Simulation summary

Q: What does HSEsol give for CaYCuSi (F-43m)?
A: The volume per atom is 21.1 Å³ per atom.

Q: What does PBEsol give for ordered Hf0.25Zr0.75NbN (I4mm)?
A: The elastic stiffness coefficient c33 is 399.2 GPa, the elastic stiffness coefficient c44 is 97.63 GPa, the VRH Poisson's ratio is 0.294, the v_L (polycrystal) is 6.402 km s⁻¹, the v_t (polycrystal) is 3.456 km s⁻¹ and the Debye temperature derived from elastic moduli is 476.0 K.

Task: estimate the r2SCAN result for LiLa2Mg3 (R-3m).
Answer: ΔE_f -0.09 eV atom⁻¹

Q: What does r²SCAN with HSE06 band edges give for nitrogen on the sulfur site in AgBi2InS5 (Cmc2_1) (at (0, 0.15, 0.92) on Wyckoff site 4a, growth optimized to form this defect) (remark: further charges may be stable)?
A: The defect formation energy E^f for a mid-gap Fermi level is 2.51 eV.

Q: What does HSE06 give for Pd7Ag (Fm-3m) (remark: without LO-TO splitting)?
A: The ω_max(Γ) is 223 cm^-1.

Task: estimate the r2SCAN result for Pt12AgSn3 (P4/mmm).
Answer: intensity reflection coefficient at 450 nm 59 %, intensity reflection coefficient at 550 nm 62 %, intensity reflection coefficient at 633 nm 64 % and intensity reflection coefficient at 650 nm 65 %

Task: estimate the r2SCAN result for YSc6S8 (Fm-3m).
Answer: relative increase in electrical resistivity with temperature at 300 K 0.37 % per K, electrical resistivity at 77 K 4.7 uOhm cm, resistivity of a 8 nm nanowire along the most favorable of the three axes at 300 K 44 uOhm cm, 300 K current-weighted mean free path of conduction electrons 4.7 nm, Drude relaxation time at 300 K 7.3 fs and electron thermal conductivity k_e at 300 K (WF law) 22 W m⁻¹ K⁻¹

Task: estimate the r²SCAN+rVV10 result for Sb2SiSe7 (P21).
Answer: volume per atom 29.2 Å³ per atom

Q: What does HSE06 give for SiGe4C (P3m1) (at 3 GPa)?
A: The softest optical mode frequency at q = 0 (negative if unstable) is 65.95 cm^-1.

Q: What does r2SCAN give for Au12In5Si2 (C2/m)?
A: The shortest Au–Si distance is 2.56 Å and the shortest Au–In distance is 2.79 Å.

Q: What does PBEsol give for Ta substituting for Ca (10-fold site) in Ca3SiO (Imma) (1 in 18)?
A: The net spin magnetisation per cell is 1.075 μ_B and the maximum spin magnetic moment on a single atom is 0.351 μ_B.

Task: estimate the r²SCAN+rVV10 result for CsInThCl6 (P-31c).
Answer: shortest Th–Cl distance 2.69 Å, shortest In–Cl distance 3.16 Å and shortest Cs–Cl distance 3.42 Å